First-principles data

Formula  System  Functional  Binding energy (positive if they attract) (As_N(0) + v_N(+3) → As_N–v_N(+3)) [eV]  Binding energy (positive if they attract) (As_N(0) + v_N(+1) → As_N–v_N(+1)) [eV]  Binding energy (positive if they attract) (As_N(0) + v_N(0) → As_N–v_N(0)) [eV]  Binding energy (positive if they attract) (As_N(0) + v_N(-1) → As_N–v_N(-1)) [eV]
hexagonal gallium mononitride  nearest-neighbor As_N–V_N pair  r²SCAN  0.48  0.39  0.80  1.18